DFT results

Crystal & Space group & Method & Calculated band gap in one spin channel [eV] \\
\hline
Sr₂La₄Mg₂RuO₁₂ & P4/nmm, No. 129 & HSE06 & 1.59 \\